Simulation summary

Crystal & Symmetry & Theory & Result \\
\hline
Mg2 O6 V1 W1 & P1, triclinic & r2SCAN+U & m$_{e}$* 3.00 m_e \\
AlSiO2N & Cc & r²SCAN & formation energy -2.27 eV/atom \\